First-principles data

Crystal, Space group, Theory, Result
YNiIO6, P312, r²SCAN, nearest-neighbour bond length d(I–O) 1.88 Å; nearest-neighbour bond length d(Ni–O) 2.04 Å; nearest-neighbour bond length d(Y–O) 2.29 Å
Ba2Ag3AlSn4, No. 115, r²SCAN, nearest-neighbour bond length d(Ag–Sn) 2.78 Å; nearest-neighbour bond length d(Al–Sn) 2.84 Å; nearest-neighbour bond length d(Ba–Sn) 3.60 Å
NaLiTcF6, No. 163, r²SCAN, nearest-neighbour bond length d(Tc–F) 1.94 Å; nearest-neighbour bond length d(Li–F) 2.03 Å; nearest-neighbour bond length d(Na–F) 2.30 Å
RaSrMnWO6, F-43m, r²SCAN+U, nearest-neighbour bond length d(W–O) 1.93 Å; nearest-neighbour bond length d(Mn–O) 2.18 Å; nearest-neighbour bond length d(Ra–O) 2.90 Å; nearest-neighbour bond length d(Sr–O) 2.90 Å
Mg2Pd5ZnSi2, No. 127, r²SCAN, nearest-neighbour bond length d(Pd–Si) 2.39 Å; nearest-neighbour bond length d(Pd–Zn) 2.66 Å; nearest-neighbour bond length d(Mg–Si) 2.70 Å
HfTiMoZn, No. 99, r²SCAN, nearest-neighbour bond length d(Ti–Mo) 2.71 Å; nearest-neighbour bond length d(Ti–Zn) 2.78 Å; nearest-neighbour bond length d(Hf–Mo) 2.82 Å
wurtzite-derived Zn2PN3, -, r²SCAN, nearest-neighbour bond length d(P–N) 1.61 Å; nearest-neighbour bond length d(Zn–N) 2.00 Å
Zr7As2P2, No. 44, r²SCAN, nearest-neighbour bond length d(Zr–P) 2.63 Å; nearest-neighbour bond length d(Zr–As) 2.74 Å
Mg16Al13, No. 217, r²SCAN, Al–Al nearest-neighbor distance 2.68 Å; nearest-neighbour bond length d(Mg–Al) 2.90 Å
CdMnPoO6, No. 163, r²SCAN, nearest-neighbour bond length d(Mn–O) 1.89 Å; nearest-neighbour bond length d(Po–O) 2.05 Å; nearest-neighbour bond length d(Cd–O) 2.32 Å
V2MoTe6, No. 12, r²SCAN+rVV10, nearest-neighbour bond length d(V–Te) 2.60 Å; nearest-neighbour bond length d(Mo–Te) 2.76 Å
Ba6IrN, No. 12, r²SCAN+rVV10, nearest-neighbour bond length d(Ba–N) 2.76 Å; nearest-neighbour bond length d(Ba–Ir) 2.98 Å
Sr(NO3)2, Fdd2, r²SCAN, nearest-neighbour bond length d(N–O) 1.23 Å; nearest-neighbour bond length d(Sr–O) 2.60 Å
CuMgSi2O6, No. 15, r²SCAN+U, nearest-neighbour bond length d(Si–O) 1.58 Å; nearest-neighbour bond length d(Cu–O) 1.93 Å; nearest-neighbour bond length d(Mg–O) 1.96 Å
BaLa8CoSi6O26, No. 1, r²SCAN+U, nearest-neighbour bond length d(Si–O) 1.62 Å; nearest-neighbour bond length d(Co–O) 2.20 Å; nearest-neighbour bond length d(La–O) 2.30 Å; nearest-neighbour bond length d(Ba–O) 2.59 Å
Li2HgPdF8, No. 65, r²SCAN, nearest-neighbour bond length d(Pd–F) 1.91 Å; nearest-neighbour bond length d(Li–F) 1.98 Å; nearest-neighbour bond length d(Hg–F) 2.07 Å
Ag3Sb, No. 59, r²SCAN, Ag–Ag nearest-neighbor distance 2.93 Å; nearest-neighbour bond length d(Ag–Sb) 2.98 Å
Ni6SnGe, No. 187, r²SCAN, Ni–Ni nearest-neighbor distance 2.46 Å; nearest-neighbour bond length d(Ni–Ge) 2.54 Å; nearest-neighbour bond length d(Ni–Sn) 2.57 Å
EuBr2, P-3m1, r²SCAN+rVV10, nearest-neighbour bond length d(Eu–Br) 3.02 Å
AgPdPtF6, P42nm, r²SCAN, nearest-neighbour bond length d(Pt–F) 1.97 Å; nearest-neighbour bond length d(Pd–F) 2.23 Å; nearest-neighbour bond length d(Ag–F) 2.32 Å
SrRh2PdGa4, R-3m, r²SCAN, nearest-neighbour bond length d(Rh–Ga) 2.54 Å; nearest-neighbour bond length d(Pd–Ga) 2.60 Å; nearest-neighbour bond length d(Sr–Ga) 3.20 Å
LaBi2, No. 65, r²SCAN+rVV10, Bi–Bi nearest-neighbor distance 3.29 Å; nearest-neighbour bond length d(La–Bi) 3.40 Å
L21 Ni2CuSb, -, r²SCAN, nearest-neighbour bond length d(Ni–Cu) 2.57 Å; nearest-neighbour bond length d(Ni–Sb) 2.57 Å
HgZnO2, No. 33, r²SCAN, nearest-neighbour bond length d(Zn–O) 1.93 Å; nearest-neighbour bond length d(Hg–O) 2.01 Å